According to r²SCAN, La3Au2Zn9 in Immm has a volume of the unit cell of 545.7 Å³ and a number of atoms in the cell of 28.

According to r²SCAN, Ra2ZnPoO6 in Fm-3m has a unit cell volume (Z = 4) of 597.2 Å³.

At the BEEF-vdW level, SrPtAl in P213 shows a cell volume V (Z = 4) of 312.4 Å³.

At the rev-vdW-DF2 level, YPo3 in Cmcm shows a volume of the conventional unit cell (Z = 4) of 534.7 Å³ and a volume per atom of 33.42 Å³.